First-principles data

Mo4Si7 (P-4c2) was studied in DFT (r2SCAN), where its net magnetic moment equals 0.00 μB per formula unit. Within DFT (LDA), MnFeAl (P4/nmm) (remark: other calculations of this phase find no net moment) is found to have a net magnetic moment of 1.04 μB per formula unit. Ir5Be3Si2 (P212121) was studied in DFT (r2SCAN), where its net magnetic moment equals 0.00 μB per formula unit. WPt (Pmma) was studied in DFT (r2SCAN), where its net magnetic moment equals 0.00 μB per formula unit. Within DFT (r2SCAN), NbRhCo2Ni2 (Imm2) (remark: another spin order may be lower) is found to have a net magnetic moment of 4.39 μB per formula unit. Within DFT (r2SCAN), Ti3MoN5 (P2_1) is found to have a net magnetic moment of 0.00 μB per formula unit. Sc8Fe2Zn (Imm2) was studied in DFT (r2SCAN), where its net magnetic moment equals 0.00 μB per formula unit. Within r2SCAN+D3(BJ), VOCl (Pmmn) (remark: other calculations of this phase find no net moment) is found to have a net magnetic moment of 2.00 μB per formula unit. TiMnCrO6 (P312) was studied in DFT-PBEsol (remark: not the ground state), where its net magnetic moment equals 5.00 μB per formula unit. Within DFT-PBE, Tl2TeCl6 (Fm-3m) is found to have a net magnetic moment of 0.00 μB per formula unit. RbK5Si6B18 (Cm) was studied in DFT (r2SCAN), where its net magnetic moment equals 0.00 μB per formula unit. Within DFT (r2SCAN), pyrochlore Gd2Hf2O7 is found to have a net magnetic moment of 0.00 μB per formula unit. Within DFT-PBE, Mo5Ge3 (I4/mcm) is found to have a net magnetic moment of 0.00 μB per formula unit. MnFeNi (Pmmm) was studied in DFT (r2SCAN) (remark: another spin order may be lower), where its net magnetic moment equals 6.05 μB per formula unit. Within r2SCAN+rVV10, GaSn2O3(BO3) (P-1) is found to have a net magnetic moment of 0.00 μB per formula unit. NiCrSbO6 (P4_2nm) was studied in DFT (r2SCAN), where its net magnetic moment equals 3.00 μB per formula unit.